crystal & space group & case & method & result \\
\hline
Cd7ZnTe8 & F-43m & (100) surface, ending in half a plane of Cd over 4 Te & r2SCAN+rVV10 & outer atoms move out from slab middle (Cd) -1.49 Å \\
tetragonal MgCe (211) & P4/mmm, tetragonal & terminated by MgCe over MgCe & DFT (r2SCAN) & outer atoms move out from slab middle (Mg) -0.11 Å; outer atoms move out from slab middle (Ce) -0.14 Å \\
monoclinic CrO2F2 (100) & P2_1/c, monoclinic & terminated by O over O and Cr & r2SCAN+rVV10 & outer atoms move out from slab middle (O) 0.02 Å \\
rhombohedral Sc2S3 (11-26) & R-3, rhombohedral & terminated by 2 S over ScS & DFT (r2SCAN) & outer atoms move out from slab middle (S) -0.03 Å \\
tetragonal Co2ErSi2 (103) & I4/mmm, tetragonal & terminated by Co over Si & DFT (r2SCAN) & outer atoms move out from slab middle (Co) -0.25 Å \\
CaNiPt & Imma & (101) surface, ending in half a plane of Ni over Ca & DFT (r2SCAN) & outer atoms move out from slab middle (Ni) -0.24 Å \\
orthorhombic RhZrSi (101) & Pnma, orthorhombic & terminated by ZrSi over Zr & DFT (r2SCAN) & outer atoms move out from slab middle (Zr) -0.11 Å; outer atoms move out from slab middle (Si) -0.04 Å \\
orthorhombic In3RhBa (110) & Cmmm, orthorhombic & terminated by half a layer of In over In and Ba & DFT (r2SCAN) & outer atoms move out from slab middle (In) -0.43 Å \\
tetragonal Cr2ThGe2 (101) & I4/mmm, tetragonal & terminated by Ge over Cr & DFT (r2SCAN) & outer atoms move out from slab middle (Ge) -0.03 Å \\
monoclinic Ti3PbO7 (101) & P2_1/m, monoclinic & terminated by O over Ti & DFT (r2SCAN) & outer atoms move out from slab middle (O) 0.11 Å \\
BaSnS2 & P21/c & (001) surface, ending in S over Sn & r2SCAN+rVV10 & outer atoms move out from slab middle (S) -0.35 Å \\
orthorhombic Sr4Ba3O7 (107) & Immm, orthorhombic & terminated by O over Ba3Sr4O5 & DFT (r2SCAN) & outer atoms move out from slab middle (O) -0.17 Å \\
cubic SnV3 (100) & Pm-3n, cubic & terminated by half a layer of V over V2Sn & DFT (r2SCAN) & outer atoms move out from slab middle (V) -0.18 Å \\
monoclinic ordered In2Se2.5S0.5 (001) & C2/m, monoclinic & terminated by half a layer of Se over Se and In & r2SCAN+rVV10 & outer atoms move out from slab middle (Se) 0.52 Å \\
CaGeO3 wollastonite (01-1) & - & terminated by O over O and O & DFT (r2SCAN) & outer atoms move out from slab middle (O) 0.15 Å \\
Ta3SiC2 & P63/mmc & (10-10) surface, ending in 0.5 Si (out of TaSi) over Ta (out of TaC), C (out of TaC), TaSi0.5 (out of TaSi) and TaC & DFT (r2SCAN) & outer atoms move out from slab middle (Si) 0.00 Å \\
CaZnGe & P-6m2 & (0001) surface, ending in half a plane of Ca over ZnGe & DFT (r2SCAN) & outer atoms move out from slab middle (Ca) -0.54 Å \\
tetragonal In2SrBa2O6 (001) & I4/mmm, tetragonal & terminated by O over Ba & DFT (r2SCAN) & outer atoms move out from slab middle (O) -0.02 Å \\
triclinic V3BaO8 (102) & P-1, triclinic & terminated by half a layer of O over O & r2SCAN+U & outer atoms move out from slab middle (O) -0.46 Å \\
orthorhombic Ca2BN2H (001) & Pnma, orthorhombic & terminated by Ca over N & DFT (r2SCAN) & outer atoms move out from slab middle (Ca) -0.25 Å \\
orthorhombic SnBa2S3F2 (111) & Pnma, orthorhombic & terminated by half a layer of S over half a layer of S, half a layer of Sn, half a layer of S and Sn & DFT (r2SCAN) & outer atoms move out from slab middle (S) -0.15 Å \\
tetragonal Nb4O5 (100) & P4_2/nmc, tetragonal & terminated by NbO2 over Nb2O & DFT (r2SCAN) & outer atoms move out from slab middle (Nb) -0.03 Å; outer atoms move out from slab middle (O) 0.11 Å \\
monoclinic Ni5La2B4 (001) & C2/m, monoclinic & terminated by half a layer of Ni over La & DFT (r2SCAN) & outer atoms move out from slab middle (Ni) -0.23 Å \\
SbAs3Se6 & P21/m & (10-2) surface, ending in Se over Sb & r2SCAN+rVV10 & outer atoms move out from slab middle (Se) 0.03 Å \\
BaAu2(SO4)4 & C2/m & (100) surface, ending in 2 O over S2O2 & DFT (r2SCAN) & outer atoms move out from slab middle (O) -0.03 Å \\
tetragonal BiSnZr (101) & P4/nmm, tetragonal & terminated by Bi over Sn & r2SCAN+rVV10 & outer atoms move out from slab middle (Bi) -0.22 Å \\
orthorhombic CuScY (101) & Pnma, orthorhombic & terminated by YCu over Y & DFT (r2SCAN) & outer atoms move out from slab middle (Cu) -0.45 Å; outer atoms move out from slab middle (Y) -0.07 Å \\
Y5Ir3 & P63/mcm & (0001) surface, ending in half a plane of Y over Y3Ir3 & DFT (r2SCAN) & outer atoms move out from slab middle (Y) 0.01 Å \\
trigonal Pd2MnO6 (0001) & P-31m, trigonal & terminated by 3 O over MnPd2 & r2SCAN+rVV10 & outer atoms move out from slab middle (O) 0.01 Å \\
CaAl2As2O7 & R32 & (10-11) surface, ending in half a plane of Ca over O & DFT (r2SCAN) & outer atoms move out from slab middle (Ca) -0.42 Å \\
stannite Cu2MnSnSe4 & I-42m & (103) surface, ending in half a plane of Mn over Se & DFT (r2SCAN) & outer atoms move out from slab middle (Mn) -1.70 Å \\
trigonal Ta2NiBa3O9 (01-12) & P-3m1, trigonal & terminated by half a layer of O over Ba & r2SCAN+U & outer atoms move out from slab middle (O) 0.40 Å \\